First-principles data

r2SCAN run on Mg2AuGa3 in Pmm2 (remark: doubtful) finished: density of states within about 0.2 eV of the Fermi level = 0.281 states/eV per atom
r2SCAN run on MgZr3(221) surface in Pm-3n finished: work function = 3.51 eV
r2SCAN run on VRuIrZn in F-43m finished: colour CIELAB (L*) = 85, colour CIELAB (a*) = 1, colour CIELAB (b*) = -2, colour CIELAB (C*) = 2
HSE06 run on BaCrN3 in Cmcm finished: theoretical band gap = 0.00 eV
LAK run on NbW3SSe7 in P3m1, at 3 GPa finished: density of states within about 0.4 eV of the Fermi level = 0.208 states/eV per atom
r²SCAN with HSE06 band edges run on strontium gallium tantalate in I4/m, V_Ta, in the growth that favours it most finished: formation energy with Fermi level at valence band top (charge -4) = 13.95 eV, formation energy with Fermi level at valence band top (charge -5) = 15.93 eV
HSE06 run on Sr4As2O in P21/m finished: theoretical band gap = 0.85 eV
r2SCAN run on CuFeIrS4 in Imma finished: formation energy = -0.47 eV per atom
r2SCAN run on Fe3Al13(02-21) surface in R3c, outermost layer Fe, subsurface Al finished: work function = 4.26 eV
r2SCAN run on Ba8SrB6N12 in Pm-3m finished: bulk over shear modulus = 2.36, longitudinal sound speed = 4.78 km/s, transverse sound speed = 2.49 km/s, mean sound speed = 2.78 km/s, Debye temperature = 312 K, minimum lattice thermal conductivity = 0.77 W/(m K)
r2SCAN run on La2Ag3Al5 in P-4m2 finished: states at the Fermi level per eV per atom of its element (La 5d) = 1.06, states at the Fermi level per eV per atom of its element (La 4f) = 0.10, states at the Fermi level per eV per atom of its element (Ag 4d) = 0.066, states at the Fermi level per eV per atom of its element (Al 3p) = 0.36
PBEsol run on MnFe4Al3 in P4/mmm, -1% uniaxial strain along [001] finished: largest spin moment on one atom = 1.771 μB, uniaxial stress, positive in tension = -2.090 GPa